DFT results

[PBEsol, harmonic] HfGe (Cmcm), element: Ge: PBEsol first phonon gap edge ratio (upper/lower, 1 if gapless) = 1.31, PBEsol zero-point energy = 29.3 meV/atom, vibrational contribution to the entropy at T = 298 K from DFT-PBEsol = 69.4 J/(mol K), Ge-projected mean phonon frequency from PBEsol = 193 1/cm, average force constant of the Ge atoms from DFT-PBEsol = 171 N/m, single-axis r.m.s. vibration amplitude of germanium at 0 K calculated with the PBEsol functional = 0.0373 Å
[PBEsol, harmonic] Zn₂Au₄Na (No. 139): PBEsol first phonon gap edge ratio (upper/lower, 1 if gapless) = 1.07, PBEsol zero-point energy = 20.4 meV/atom, vibrational contribution to the entropy at T = 298 K from DFT-PBEsol = 311.5 J/(mol K)
[PBEsol, harmonic] NaZr2N3 (Immm): PBEsol first phonon gap edge ratio (upper/lower, 1 if gapless) = 1, PBEsol zero-point energy = 64.2 meV/atom, vibrational contribution to the entropy at T = 298 K from DFT-PBEsol = 112.2 J/(mol K)
[PBEsol, harmonic] Th₂CN₄ (No. 2): PBEsol first phonon gap edge ratio (upper/lower, 1 if gapless) = 1.07, PBEsol zero-point energy = 80.3 meV/atom, vibrational contribution to the entropy at T = 298 K from DFT-PBEsol = 150.5 J/(mol K)
[PBEsol, harmonic] MgCN₂ (No. 62): PBEsol first phonon gap edge ratio (upper/lower, 1 if gapless) = 1.34, PBEsol zero-point energy = 108.1 meV/atom, vibrational contribution to the entropy at T = 298 K from DFT-PBEsol = 57.6 J/(mol K), constant-volume heat capacity at 298 K (PBEsol, harmonic approximation) = 64.8 J/(mol K)
[PBEsol, harmonic] NdSbTe (No. 129): PBEsol first phonon gap edge ratio (upper/lower, 1 if gapless) = 1, PBEsol zero-point energy = 19.6 meV/atom, vibrational contribution to the entropy at T = 298 K from DFT-PBEsol = 129.6 J/(mol K)
[PBEsol, harmonic] Cr₂NiCuO₆ (No. 146): PBEsol first phonon gap edge ratio (upper/lower, 1 if gapless) = 1.03, PBEsol zero-point energy = 65.1 meV/atom, vibrational contribution to the entropy at T = 298 K from DFT-PBEsol = 180 J/(mol K)
[PBEsol, harmonic] CaAlSi (I41md), element: Al: PBEsol first phonon gap edge ratio (upper/lower, 1 if gapless) = 1.05, PBEsol zero-point energy = 40.4 meV/atom, vibrational contribution to the entropy at T = 298 K from DFT-PBEsol = 86.7 J/(mol K), Al-projected mean phonon frequency from PBEsol = 245 1/cm, average force constant of the Al atoms from DFT-PBEsol = 125 N/m, single-axis r.m.s. vibration amplitude of aluminum at 0 K calculated with the PBEsol functional = 0.0664 Å
[PBEsol, harmonic] AcAu2Si2 (I4/mmm), element: Au: PBEsol first phonon gap edge ratio (upper/lower, 1 if gapless) = 1.06, PBEsol zero-point energy = 28.3 meV/atom, vibrational contribution to the entropy at T = 298 K from DFT-PBEsol = 193.5 J/(mol K), Au-projected mean phonon frequency from PBEsol = 88 1/cm, average force constant of the Au atoms from DFT-PBEsol = 120 N/m, single-axis r.m.s. vibration amplitude of gold at 0 K calculated with the PBEsol functional = 0.0344 Å
[PBEsol, harmonic] KInC₂N₄ (No. 12): PBEsol first phonon gap edge ratio (upper/lower, 1 if gapless) = 1.66, PBEsol zero-point energy = 97.5 meV/atom, vibrational contribution to the entropy at T = 298 K from DFT-PBEsol = 163.2 J/(mol K), constant-volume heat capacity at 298 K (PBEsol, harmonic approximation) = 138.4 J/(mol K)
[PBEsol, harmonic] Pb₆NdLi (No. 225), element: Li: PBEsol first phonon gap edge ratio (upper/lower, 1 if gapless) = 1.06, PBEsol zero-point energy = 13.2 meV/atom, vibrational contribution to the entropy at T = 298 K from DFT-PBEsol = 436.8 J/(mol K), Li-projected mean phonon frequency from PBEsol = 132 1/cm, average force constant of the Li atoms from DFT-PBEsol = 7 N/m, single-axis r.m.s. vibration amplitude of lithium at 0 K calculated with the PBEsol functional = 0.1404 Å
[PBEsol, harmonic] MgNaP (No. 129), element: Na, at: M: PBEsol first phonon gap edge ratio (upper/lower, 1 if gapless) = 1, PBEsol zero-point energy = 37.2 meV/atom, vibrational contribution to the entropy at T = 298 K from DFT-PBEsol = 89.7 J/(mol K), constant-volume heat capacity at 298 K (PBEsol, harmonic approximation) = 68.4 J/(mol K), PBEsol minimum phonon frequency at M (imaginary frequencies shown as negative) = 47 1/cm, Na-projected mean phonon frequency from PBEsol = 126 1/cm